r²SCAN+rVV10 predicts that the francium iron telluride Fr2FeTe2 in Ibam has a volume of the conventional unit cell (Z = 4) of 858.4 Å³ and a volume per atom of 42.92 Å³.
HSE12s predicts that intermetallic NiAl2 in Cmcm has a volume of the conventional unit cell (Z = 4) of 157.3 Å³ and a volume per atom of 13.11 Å³.
r2SCAN gives intermetallic Ni2Rh3Cu in C2/c a volume of the conventional unit cell of 301.7 Å³, a number of formula units Z of 4 and a volume per atom of 12.57 Å³.
EAM (force field) predicts that L12 PdCo3 has a volume of the conventional unit cell (4 atoms) of 49.07 Å³.
r²SCAN+rVV10 predicts that Ir7In in Fm-3m has a volume of the conventional unit cell (32 atoms) of 467.2 Å³.
PBE gives La3TaO7 in Cmmm a volume of the conventional unit cell of 342.7 Å³ and a number of atoms in the cell of 22.
HSE06 gives the lead tin beryllium selenide PbSnBeSe3 in P21/m a volume of the conventional unit cell of 334.1 Å³ and a number of atoms in the cell of 12.
r²SCAN+rVV10 predicts that Li3Zn4GaAl2Si10S10 in C2/m has a volume of the conventional unit cell of 2377 Å³, a number of atoms in the cell of 120 and a volume per atom of 19.81 Å³.
r2SCAN gives the barium scandium zinc selenide BaSc2ZnSe5 in I4/mcm a volume of the conventional unit cell (36 atoms) of 841.6 Å³.
PBEsol predicts that B2 YAu has a volume of the conventional unit cell of 44.72 Å³ and a number of formula units Z of 1.
r2SCAN predicts that intermetallic V6FeGa in Amm2 has a volume of the conventional unit cell (Z = 2) of 209.9 Å³.
PBEsol predicts that RuPt3 in I4/mmm has a volume of the conventional unit cell of 116.6 Å³, a number of atoms in the cell of 8 and a volume per atom of 14.57 Å³.
HSE06 predicts that La4Y2O9 in P-3m1 has a volume of the conventional unit cell (15 atoms) of 230.8 Å³ and a volume per atom of 15.38 Å³.
PET-OMat-S+D3(BJ) (machine-learned potential) gives AlBrI2 in P-1 a volume of the conventional unit cell of 308.1 Å³ and a number of atoms in the cell of 8.
r²SCAN+rVV10 predicts that Tl3TeCl in C2/m has a volume of the conventional unit cell (20 atoms) of 685.0 Å³.
PBEsol gives Pd3PtTe6 in Cm a volume of the conventional unit cell of 462.5 Å³ and a number of formula units Z of 2.
PBEsol predicts that magnesium chromite in Fd-3m (remark: not the ground state) has a volume of the conventional unit cell of 577.9 Å³ and a number of atoms in the cell of 56.
r2SCAN predicts that Li6GeBr8 in Fm-3m has a volume of the conventional unit cell (60 atoms) of 1356 Å³.
BEEF-vdW gives NdCr2AsO in I41/amd a volume of the conventional unit cell (40 atoms) of 684.8 Å³.
r2SCAN predicts that orthorhombic La4310 in Cmce has a volume of the conventional unit cell (Z = 4) of 828.2 Å³ and a volume per atom of 12.18 Å³.
PBEsol predicts that intermetallic YScAg in I4mm has a volume of the conventional unit cell (6 atoms) of 140.6 Å³.
PBE gives ReSTe in F-43m a volume of the conventional unit cell of 1059 Å³ and a number of atoms in the cell of 48.
r²SCAN+rVV10 predicts that the yttrium tantalum sulfide Y2TaS5 in P-3 has a volume of the conventional unit cell of 1484 Å³, a number of formula units Z of 8 and a volume per atom of 23.18 Å³.
EAM (force field) predicts that Mo7Cu in P4/mmm has a volume of the conventional unit cell of 123.0 Å³ and a number of formula units Z of 1.